First-principles data

compound	system	method	remark	result
amorphous Si–O (33.3 at.% Si and 66.7 at.% O)	Mo substituting for Si, site-to-site average	HSE06	this method failed its lab check; a learned potential made the glass; HSE06 spreads holes too much in silica	U_eff (q = +1) 1.94 eV; U_eff (q = 0) 2.50 eV
amorphous Si–N–O (40 at.% Si, 40 at.% N and 20 at.% O)	Mo substituting for Si, site-to-site average	HSE06	this method failed its lab check in oxides; a learned potential made the glass	U_eff (q = +1) 1.24 eV; U_eff (q = 0) 1.66 eV
amorphous La–Al–O (20 at.% La, 20 at.% Al and 60 at.% O)	Sb substituting for Al, site-to-site average	HSE06	this method failed its lab check; a learned potential made the glass	U_eff (q = +1) -0.86 eV; U_eff (q = 0) 2.31 eV
amorphous Hf–Si–N–O (18.2 at.% Hf, 18.2 at.% Si, 18.2 at.% N and 45.5 at.% O)	W substituting for Hf, site-to-site average	HSE06	this method failed its lab check in oxides; a learned potential made the glass	U_eff (q = +1) 0.75 eV; U_eff (q = 0) 0.91 eV
amorphous La–Hf–O (18.2 at.% La, 18.2 at.% Hf and 63.6 at.% O)	Si substituting for Hf, site-to-site average	HSE06	this method failed its lab check; a learned potential made the glass; only 1 of 6 sites gave a value	U_eff (q = -1) -1.22 eV
amorphous La–Si–O (18.2 at.% La, 18.2 at.% Si and 63.6 at.% O)	H substituting for O, site-to-site average	HSE06	this method failed its lab check; a learned potential made the glass	U_eff (q = 0) -1.29 eV
amorphous HfO2	Se on Hf's site, mean over sites	HSE06	this method failed its lab check; a learned potential made the glass; only 2 of 5 sites gave a value	U_eff (q = +1) -1.11 eV; U_eff (q = 0) 2.53 eV
amorphous Al–Hf–O (25 at.% Al, 12.5 at.% Hf and 62.5 at.% O)	Sn substituting for Al, site-to-site average	HSE06	this method failed its lab check; a learned potential made the glass	U_eff (q = 0) -1.18 eV
amorphous Al–O (40 at.% Al and 60 at.% O)	O-site vacancy, site-to-site average	HSE06	this method failed its lab check; a learned potential made the glass	U_eff (q = +1) -1.07 eV; U_eff (q = 0) 2.31 eV; U_eff (q = -1) -0.67 eV
amorphous Ca–Mg–Si–O (10 at.% Ca, 10 at.% Mg, 20 at.% Si and 60 at.% O)	Cr substituting for Mg, site-to-site average	HSE06	this method failed its lab check; a learned potential made the glass; HSE06 spreads holes too much in silica	U_eff (q = +1) 2.12 eV; U_eff (q = 0) 2.44 eV
amorphous Hf–Si–O (16.7 at.% Hf, 16.7 at.% Si and 66.7 at.% O)	Fe substituting for Si, site-to-site average	HSE06	this method failed its lab check; a learned potential made the glass	U_eff (q = -1) 2.64 eV; U_eff (q = -2) 1.60 eV